DFT results

- Fr2CrAs2 [Ibam, #72]: HSE06 hybrid DFT calculated band gap 0.0 eV
- Nb2MnPt9 [P4/mmm, #123]: HSE06 hybrid DFT calculated band gap 0.0 eV
- MgZn5CdTe7 [Cm, #8]: r2SCAN+rVV10 calculated band gap 1.8 eV
- alpha-Cd3P2 [P42/nmc, #137], at the r2SCAN geometry: DD-r2SCANH with spin-orbit coupling calculated band gap 0.7 eV; vs expt.: band gap 0.5 eV (bulk)
- Ba3P3N7 [P2/c]: HSE06 hybrid DFT calculated band gap 3.9 eV
- C14H15FN4O4 [P-1]: HSE06 hybrid DFT calculated band gap 4.1 eV
- PuNi3-type ThFe3: r2SCAN meta-GGA calculated band gap 0.0 eV
- MgSO3·5H2O [Cm, #8]: HSE06 hybrid DFT calculated band gap 6.1 eV
- Cu2HgSnTeS3 [I-42m, #121], statistically disordered mixed crystal: HSE06 hybrid DFT calculated band gap 0.6 eV
- RaGeTeO6 [P-6c2]: HSE06 hybrid DFT calculated band gap 4.7 eV
- CdSbSe3 [R-3, #148]: HSE06+D3(BJ) calculated band gap 1.2 eV
- SrHI [P4/nmm, #129]: r2SCAN+rVV10 calculated band gap 3.6 eV
- W2Re2S7Te [Pm]: vdW-DF3-opt1 calculated band gap 0.0 eV
- ordered Si0.125Ge0.875 [P-4m2, #115], uniaxial strain ε = -2% along [110]: r2SCAN meta-GGA calculated band gap 0.4 eV
- Ba2Al3InO8 [P3]: HSE06 hybrid DFT calculated band gap 4.6 eV
- FePdS2 [P-6m2], -1% uniaxial strain along [0001]: GGA-PBEsol calculated band gap 0.0 eV